DFT results

When a chemically disordered alloy of Ge$_{x}$Si$_{1-x}$O$_{2}$ (x = 0.929) (space group #136) is calculated with r2SCAN, the mixing energy is 5.7 meV/atom, the interaction parameter is 0.258 eV per shared site, the density is 6.11 g/cm³ and the volume above Vegard's law is 0.0 %.
We ran r2SCAN on a chemically disordered alloy of Ga$_{x}$Cu$_{1-x}$N (x = 0.875) (space group #186) and found that its mixing energy is 52.4 meV/atom, its interaction parameter is 0.958 eV per shared site, its net spin moment is 0.09 μB/atom, its density is 6.06 g/cm³ and its volume above Vegard's law is 0.7 %.
We ran r2SCAN on a chemically disordered alloy of Pt$_{3}$In$_{0.5}$Zn$_{0.5}$ (space group #221) and found that its mixing energy is 9.5 meV/atom, its interaction parameter is 0.152 eV per shared site, its density is 18.1 g/cm³ and its volume above Vegard's law is 0.2 %.
We ran r2SCAN on a chemically disordered alloy of Sr(In$_{x}$Y$_{1-x}$)$_{2}$O$_{4}$ (x = 0.25) (space group #62) and found that its mixing energy is 11.6 meV/atom, its interaction parameter is 0.217 eV per shared site, its density is 5.68 g/cm³ and its volume above Vegard's law is 0.1 %.
When a random alloy of CdSn0.65Si0.35As2 (space group I-42d) is calculated with r²SCAN+rVV10, the mixing energy is 8.7 meV/atom, the interaction parameter is 0.152 eV per shared site, the density is 5.49 g/cm³ and the volume above Vegard's law is -0.1 %.
When a chemically disordered alloy of Ni$_{x}$Mg$_{1-x}$TiO$_{3}$ (x = 0.125) (space group #148) is calculated with r²SCAN+U, the mixing energy is -0.6 meV/atom, the interaction parameter is -0.026 eV per shared site, the density is 4.04 g/cm³ and the volume above Vegard's law is 0.0 %.
We ran r2SCAN on a chemically disordered alloy of CaAl$_{3}$GaO$_{7}$ (space group #15) and found that its mixing energy is 2.6 meV/atom, its interaction parameter is 0.042 eV per shared site, its density is 3.30 g/cm³ and its volume above Vegard's law is 0.0 %.
When a random alloy of LaTi0.75Cr0.25O3 (space group Pnma) is calculated with r²SCAN+U, the mixing energy is 3.6 meV/atom, the interaction parameter is 0.097 eV per shared site, the net spin moment is 0.00 μB/atom, the density is 6.31 g/cm³ and the volume above Vegard's law is 0.0 %.